DFT results

Q: What does BEEF-vdW give for Ti2Cu3Al (space group Cmmm) (remark: another spin order may be lower)?
A: The magnetic moment is 1.41 μB per formula unit.

Q: What does r²SCAN+rVV10 give for LiBa2AgTe4 (space group P-4m2)?
A: The magnetic moment is 0.00 μB per formula unit.